Task: estimate the r²SCAN result for Cu2ZnSnS4 (Ama2) (under uniaxial strain of +2.4% in the [100] direction, other dimensions fixed).
Answer: mean nearest-neighbour distance 2.318 Å, smallest first-neighbour distance of sulfur 2.247 Å and distance from sulfur to the furthest atom in its first coordination sphere 2.536 Å

Task: estimate the r2SCAN+SOC result for Zn_Ga in ScIrGa (Pnma) (1/8 substitution) (remark: doubtful: it includes the strain energy of another functional's geometry).
Answer: ΔE_sub 0.72 eV

Task: estimate the PBEsol result for Pt2CuGa (Cmmm) (remark: without LO-TO splitting).
Answer: ω_max(Γ) 232 cm-1

Q: What does M08-SO give for BaCa4TeSe4 (C2/m)?
A: The calculated band gap is 4.39 eV.